Simulation summary

compound; symmetry; functional; n_∞; ε_∞; refractive index at 589 nm; long-wavelength birefringence; birefringence value (Δn) at λ = 589 nm; Abbe number (ν_d)
CaCr₂HfO₆; #146; r²SCAN+U shifted to the HSE06 gap; 2.08; 4.31; 2.12; 0.033; 0.033; 33